DFT results

Ca2Ir2O7 (Fd-3m); r²SCAN; dNN(Ir–O) 1.95 angstrom; dNN(Ca–O) 2.21 angstrom
nickel antimonide sulfide (NiSbS) (Pmn21, No. 31); r²SCAN; principal component of the electric field gradient at the nickel site 2.17 ×10²¹ V/m²; (Vxx − Vyy)/Vzz at the Ni site 0.50; magnitude of e²qQ/h at the Ni site 8.50 MHz; highest nuclear quadrupole resonance frequency of nickel 4.43 MHz; principal component of the electric field gradient at the antimony site 29.0 ×10²¹ V/m²; (Vxx − Vyy)/Vzz at the Sb site 0.19
Pd3PtSi4 (Pm); r²SCAN; mean net atomic charge of Pd from Bader analysis -0.60 e; mean net atomic charge of Pt from Bader analysis -1.23 e; mean net atomic charge of Si from Bader analysis 0.76 e
K3Tl3PtO8 (R-3m); r²SCAN; electron effective mass in the ab plane 0.57 m_0; electron effective mass me* along the c direction 0.59 m_0
Ca3Co(CN)3 (P63/m, No. 176); r²SCAN; Pugh ratio (K/G) 2.97; longitudinal sound velocity 6.26 km/s; transverse acoustic velocity 3.02 km/s; average elastic wave velocity vm 3.39 km/s; ΘD 408 K; minimum phonon thermal conductivity 1.1 W/(m·K)
SrCuGa2 (Cmcm, No. 63); r²SCAN; plasma frequency ωp 4.81 eV; vF,rms 7.06 ×10⁵ m/s; resistivity–mean free path product (ρλ) 15.8 ×10⁻¹⁶ Ω m²; lowest Drude plasma frequency 4.07 eV; largest principal plasma frequency 5.33 eV; product of bulk resistivity and mean free path (ρ0λ) along the optimal axis 13.6 ×10⁻¹⁶ Ω m²
KHgF3 (Pm-3m), holes; HSE06 with spin–orbit coupling; max. power factor/τ (T = 300 K) 35 ×10¹⁰ W/(m K² s); max. power factor/τ (T = 600 K) 64 ×10¹⁰ W/(m K² s); max. power factor/τ (T = 900 K) 91 ×10¹⁰ W/(m K² s)
Tl3FeCl6 (Cmc21, No. 36); r2SCAN+U+rVV10; occupied Cl 3p band centre relative to the VBM -2.20 eV